First-principles data

Formula, Space group, Case, Theory, Result
ScZnGe, Pnma, "wavelength: 633, thickness: 10", GGA-PBE, lowest of the three principal plasma energies 2.92 eV; reflectance at 633 nm 52 %; plasmonic figure of merit −ε′/ε″ at 633 nm 0.00; L* 77; CIELAB red–green component 1; yellowness (b*) 0.00
Pd2CuSn, I4/mmm, -, r²SCAN, lowest of the three principal plasma energies 7.68 eV; second-highest principal plasma energy divided by the highest 1
CsCl-type PdAl, -, -, r²SCAN, lowest of the three principal plasma energies 8.29 eV; α_sol (flat surface) 24 %; plasmonic figure of merit −ε′/ε″ at 633 nm 6.05; reflectance at 633 nm 90 %; daylight transmittance at a film thickness of 10 nm 77 %
NaLi2Ni2N2, Cmmm, -, r²SCAN+rVV10, lowest of the three principal plasma energies 1.25 eV; α_sol (flat surface) 56 %; plasmonic figure of merit −ε′/ε″ at 633 nm 0.54; reflectance at 633 nm 43 %; daylight transmittance at a film thickness of 10 nm 71 %; reflectance contrast between polarisations at 633 nm 73 points
Th3PbC, Pm-3m, "wavelength: 450, thickness: 10", GGA-PBEsol, lowest of the three principal plasma energies 4.62 eV; reflectance at 450 nm 55 %; plasmonic figure of merit −ε′/ε″ at 450 nm 0.18; L* 80; CIELAB red–green component 2; yellowness (b*) 3
LuBN, Cmcm, "wavelength: 633, thickness: 10", GGA-PBE, lowest of the three principal plasma energies 3.21 eV; optical transmission window width above the lowest-energy plasmon 0.00 eV; reflectance at 633 nm 15 %; plasmonic figure of merit −ε′/ε″ at 633 nm 0.00; L* 53; CIELAB red–green component -6
LaZn2Al2, I4/mmm, "wavelength: 633, thickness: 10", GGA-PBEsol, lowest of the three principal plasma energies 3.56 eV; reflectance at 633 nm 59 %; plasmonic figure of merit −ε′/ε″ at 633 nm 0.00; L* 82; CIELAB red–green component 0.00; yellowness (b*) -1
half-Heusler MgNiSb, -, -, r²SCAN, lowest of the three principal plasma energies 5.88 eV; α_sol (flat surface) 45 %; plasmonic figure of merit −ε′/ε″ at 800 nm 0.47; reflectance at 800 nm 45 %; daylight transmittance at a film thickness of 10 nm 76 %; reflectance contrast between polarisations at 800 nm 0 points
zirconium tritelluride, P21/m, "wavelength: 633, thickness: 10", r²SCAN, lowest of the three principal plasma energies 1.05 eV; reflectance at 633 nm 42 %; plasmonic figure of merit −ε′/ε″ at 633 nm 0.00; L* 68; CIELAB red–green component 4; yellowness (b*) 3
Ti3O4F2, P4/mmm, "wavelength: 633, thickness: 10", GGA-PBEsol, lowest of the three principal plasma energies 2.42 eV; optical transmission window width above the lowest-energy plasmon 0.41 eV; reflectance at 633 nm 54 %; plasmonic figure of merit −ε′/ε″ at 633 nm 0.31; L* 55; CIELAB red–green component 34
Zn2F5, Immm, -, r²SCAN+rVV10, lowest of the three principal plasma energies 2.06 eV; α_sol (flat surface) 54 %; plasmonic figure of merit −ε′/ε″ at 633 nm 0.63; reflectance at 633 nm 42 %
Li15Mg6Cu15Sb4, R-3m, "wavelength: 555, thickness: 10", GGA-PBEsol, lowest of the three principal plasma energies 0.50 eV; second-highest principal plasma energy divided by the highest 1
Sc2Cd6SnC, R-3m, "wavelength: 532, thickness: 10", GGA-PBEsol, lowest of the three principal plasma energies 1.90 eV; second-highest principal plasma energy divided by the highest 1; reflectance at 532 nm 85 %; plasmonic figure of merit −ε′/ε″ at 532 nm 2.34; L* 94; CIELAB red–green component 0.00
Pt8Si, Cmmm, "wavelength: 633, thickness: 10", GGA-PBEsol, lowest of the three principal plasma energies 4.24 eV; second-highest principal plasma energy divided by the highest 0.96; reflectance at 633 nm 71 %; plasmonic figure of merit −ε′/ε″ at 633 nm 0.76; L* 85; CIELAB red–green component 1
Sn2SbTe, P4/mmm, "wavelength: 633, thickness: 10", GGA-PBEsol, lowest of the three principal plasma energies 6.19 eV; reflectance at 633 nm 79 %; plasmonic figure of merit −ε′/ε″ at 633 nm 0.97; L* 92; CIELAB red–green component -1; yellowness (b*) -1
Li4AgH3, R-3m, "wavelength: 633, thickness: 10", r²SCAN, lowest of the three principal plasma energies 1.12 eV; second-highest principal plasma energy divided by the highest 1; optical transmission window width above the lowest-energy plasmon 0.52 eV; reflectance at 633 nm 60 %; plasmonic figure of merit −ε′/ε″ at 633 nm 0.56; L* 77